Task: estimate the r²SCAN result for LaCoN3 [P-1, No. 2].
Answer: elastic constant (C45) 12.4 GPa, elastic constant (C46) 18.5 GPa and elastic constant (C56) 4.5 GPa

Q: What does r2SCAN+U give for CaMn3O5 [P21/m, No. 11]?
A: The elastic constant (C44) is 78.5 GPa, the elastic constant (C55) is 50.6 GPa, the elastic constant (C66) is 56.9 GPa, the elastic constant (C15) is -17.3 GPa, the elastic constant (C25) is -4.5 GPa and the elastic constant (C35) is -16.9 GPa.

Task: estimate the r²SCAN result for ScMnPd2 [Fm-3m, No. 225].
Answer: elastic constant (C11) 143 GPa, elastic constant (C12) 120 GPa and elastic constant (C44) 58.8 GPa

Task: estimate the r2SCAN+rVV10 result for elpasolite Cs2NaTbCl6.
Answer: elastic constant (C11) 51.4 GPa, elastic constant (C12) 11.2 GPa and elastic constant (C44) 11.2 GPa

Q: What does r²SCAN give for Y2GaAl [P21/m]?
A: The elastic constant (C11) is 136 GPa, the elastic constant (C12) is 35.3 GPa, the elastic constant (C13) is 41.0 GPa, the elastic constant (C22) is 118 GPa, the elastic constant (C23) is 52.0 GPa and the elastic constant (C33) is 105 GPa.

Q: What does r²SCAN give for MgRh4Ga3 [R-3m]?
A: The elastic constant (C11) is 319 GPa, the elastic constant (C12) is 131 GPa, the elastic constant (C13) is 124 GPa, the elastic constant (C33) is 333 GPa, the elastic constant (C44) is 90.9 GPa and the elastic constant (C14) is -1.1 GPa.

Task: estimate the r²SCAN result for La3PtSi3 [Imm2, No. 44].
Answer: elastic constant (C44) 29.1 GPa, elastic constant (C55) 25.0 GPa and elastic constant (C66) 47.1 GPa

Task: estimate the r²SCAN result for La6Sn3N2 [I4/mmm, No. 139].
Answer: elastic constant (C11) 91.3 GPa, elastic constant (C12) 48.4 GPa, elastic constant (C13) 30.7 GPa, elastic constant (C33) 106 GPa, elastic constant (C44) 22.5 GPa and elastic constant (C66) 45.5 GPa

Q: What does r2SCAN+rVV10 give for C12H12FeO6 [P21/c]?
A: The elastic constant (C46) is -8.0 GPa.

Task: estimate the r²SCAN result for ZrMn3Rh4 [Im-3m, No. 229].
Answer: elastic constant (C11) 269 GPa, elastic constant (C12) 134 GPa and elastic constant (C44) 94.3 GPa

Q: What does r²SCAN give for Sc8CoAl2 [Immm, No. 71]?
A: The elastic constant (C11) is 135 GPa, the elastic constant (C12) is 34.6 GPa, the elastic constant (C13) is 39.1 GPa, the elastic constant (C22) is 134 GPa, the elastic constant (C23) is 32.9 GPa and the elastic constant (C33) is 127 GPa.

Q: What does r²SCAN give for RhPt9Ga2 [P4/mmm]?
A: The elastic constant (C11) is 312 GPa, the elastic constant (C12) is 219 GPa, the elastic constant (C13) is 207 GPa, the elastic constant (C33) is 324 GPa, the elastic constant (C44) is 75.8 GPa and the elastic constant (C66) is 81.3 GPa.

Q: What does r²SCAN give for CoMn3N4 [I-42m, No. 121]?
A: The elastic constant (C11) is 194 GPa, the elastic constant (C12) is 145 GPa, the elastic constant (C13) is 141 GPa, the elastic constant (C33) is 202 GPa, the elastic constant (C44) is 58.4 GPa and the elastic constant (C66) is 61.1 GPa.

Task: estimate the r²SCAN result for YScGe2O7 [C2, No. 5].
Answer: elastic constant (C46) 29.4 GPa

Q: What does r²SCAN give for NbIrSi [Pnma, No. 62]?
A: The elastic constant (C44) is 143 GPa, the elastic constant (C55) is 145 GPa and the elastic constant (C66) is 152 GPa.

Q: What does r²SCAN give for ScMg2In4 [Cmmm, No. 65]?
A: The elastic constant (C11) is 74.4 GPa, the elastic constant (C12) is 43.8 GPa, the elastic constant (C13) is 40.1 GPa, the elastic constant (C22) is 91.4 GPa, the elastic constant (C23) is 26.9 GPa and the elastic constant (C33) is 83.4 GPa.

Q: What does r²SCAN give for Ti3MoC3 [Cmcm, No. 63]?
A: The elastic constant (C44) is 143 GPa, the elastic constant (C55) is 138 GPa and the elastic constant (C66) is 166 GPa.

Task: estimate the r²SCAN result for Cu3Sn(PO4)4 [Pm].
Answer: elastic constant (C44) 34.1 GPa, elastic constant (C55) 32.7 GPa, elastic constant (C66) 5.9 GPa, elastic constant (C15) 2.8 GPa, elastic constant (C25) 2.4 GPa and elastic constant (C35) 15.5 GPa

Q: What does r2SCAN+rVV10 give for Ba2MgAsP [Cmc21]?
A: The elastic constant (C44) is 20.8 GPa, the elastic constant (C55) is 32.7 GPa and the elastic constant (C66) is 30.4 GPa.

Q: What does r²SCAN give for BaAg2In5 [Immm, No. 71]?
A: The elastic constant (C44) is 20.2 GPa, the elastic constant (C55) is 20.5 GPa and the elastic constant (C66) is 29.6 GPa.

Task: estimate the r2SCAN+rVV10 result for AgGaIBr3 [P1].
Answer: elastic constant (C44) 7.6 GPa, elastic constant (C55) 8.7 GPa, elastic constant (C66) 5.3 GPa, elastic constant (C14) 0.0 GPa, elastic constant (C15) -1.4 GPa and elastic constant (C16) -1.8 GPa

Task: estimate the r²SCAN result for YNi2Al3 [P6/mmm, No. 191].
Answer: elastic constant (C11) 219 GPa, elastic constant (C12) 63.7 GPa, elastic constant (C13) 72.0 GPa, elastic constant (C33) 260 GPa and elastic constant (C44) 92.4 GPa

Q: What does r2SCAN+rVV10 give for CaLa2YSb4 [P2/m]?
A: The elastic constant (C11) is 81.2 GPa, the elastic constant (C12) is 31.7 GPa, the elastic constant (C13) is 45.4 GPa, the elastic constant (C22) is 85.2 GPa, the elastic constant (C23) is 46.1 GPa and the elastic constant (C33) is 70.8 GPa.

Task: estimate the r²SCAN result for Sr8MgPt2 [C2/m, No. 12] (remark: elastically unstable).
Answer: elastic constant (C11) 39.3 GPa, elastic constant (C12) 12.0 GPa, elastic constant (C13) 18.5 GPa, elastic constant (C22) 41.2 GPa, elastic constant (C23) 13.4 GPa and elastic constant (C33) 33.5 GPa

Task: estimate the r²SCAN result for Ca3Ir7B2 [R-3m, No. 166].
Answer: elastic constant (C11) 319 GPa, elastic constant (C12) 136 GPa, elastic constant (C13) 134 GPa, elastic constant (C33) 312 GPa, elastic constant (C44) 44.4 GPa and elastic constant (C14) 8.1 GPa

Task: estimate the r²SCAN result for Hf2ZrPd3 [P4/mmm, No. 123].
Answer: elastic constant (C11) 172 GPa, elastic constant (C12) 134 GPa, elastic constant (C13) 113 GPa, elastic constant (C33) 202 GPa, elastic constant (C44) 33.4 GPa and elastic constant (C66) 43.7 GPa

Task: estimate the r2SCAN+rVV10 result for C8H16Cl2CuHg2N8 [P-1].
Answer: elastic constant (C45) 0.8 GPa, elastic constant (C46) 0.1 GPa and elastic constant (C56) -0.6 GPa

Q: What does r²SCAN give for SrLaCuRuO6 [Pc, No. 7] (remark: elastically unstable)?
A: The elastic constant (C46) is -8.4 GPa.

Q: What does r2SCAN+rVV10 give for BaLaAuTe3 [Cmcm, No. 63]?
A: The elastic constant (C44) is 4.5 GPa, the elastic constant (C55) is 20.5 GPa and the elastic constant (C66) is 28.3 GPa.

Task: estimate the r²SCAN result for post-perovskite sodium trifluorozincate [Cmcm, No. 63].
Answer: elastic constant (C44) 23.1 GPa, elastic constant (C55) 22.4 GPa and elastic constant (C66) 34.9 GPa

Q: What does r²SCAN give for Ba4Sr2Au [C2/m, No. 12]?
A: The elastic constant (C44) is 8.9 GPa, the elastic constant (C55) is 10.0 GPa, the elastic constant (C66) is 7.1 GPa, the elastic constant (C15) is -1.1 GPa, the elastic constant (C25) is 0.0 GPa and the elastic constant (C35) is 2.4 GPa.

Task: estimate the r²SCAN result for BaDy2CuO5 [Pnma, No. 62].
Answer: elastic constant (C44) 61.8 GPa, elastic constant (C55) 91.5 GPa and elastic constant (C66) 57.1 GPa